{"compound": "Co2C", "space_group": "Pnnm", "method": "LDA", "unit cell volume [Å³]": 51.75, "number of formula units Z": 2}
{"compound": "TiMoIr3Co3", "space_group": "P-4m2", "method": "PET-MAD-S 1.6 (machine-learned potential)", "unit cell volume [Å³]": 103.5, "number of atoms in the cell": 8}
{"compound": "NaLuTi2O6", "space_group": "Amm2", "method": "WC", "unit cell volume [Å³]": 228.4, "number of atoms in the cell": 20}
{"compound": "RhGeSe", "space_group": "P21/c", "method": "r²SCAN", "unit cell volume [Å³]": 214.6, "number of formula units Z": 4, "volume per atom [Å³]": 17.88}
{"compound": "ordered LuIn1.5Al1.5", "space_group": "Pmm2", "method": "GGA-PBE", "unit cell volume (8 atoms) [Å³]": 170.5}
{"compound": "Cu3Zn2Al", "space_group": "Cmmm", "method": "PET-OMat-S (machine-learned potential)", "unit cell volume [Å³]": 156.0, "number of formula units Z": 2}
{"compound": "Ca2TiTaO6", "space_group": "P4/mmm", "method": "MACE-MPA-0 (machine-learned potential)", "unit cell volume [Å³]": 124.8, "number of formula units Z": 1, "volume per atom [Å³]": 12.48}
{"compound": "Cu4Al", "space_group": "R-3m", "method": "WC", "unit cell volume (hexagonal axes) [Å³]": 181.2, "number of formula units Z": 3}